DFT results

Within HISS, PtNb2Ti [Ama2] is found to have a cell volume (Z = 4) of 264.7 Å³.
Within PET-OMat-S (machine-learned potential), WMoCaBaO8 [I-4] is found to have a cell volume (24 atoms) of 373.3 Å³ and a volume per atom of 15.56 Å³.
Ge2HfN4 [P2_1/m] was studied in MACE-MPA-0 (machine-learned potential), where its cell volume (Z = 2) equals 192.7 Å³.
Within r²SCAN, δ-TaN [Fm-3m] is found to have a cell volume (8 atoms) of 84.96 Å³.